DFT results

Rb2UO2Cl4·2H2O (P-1) was studied in r2SCAN+rVV10, where its total spin moment equals 0.00 μB/formula unit.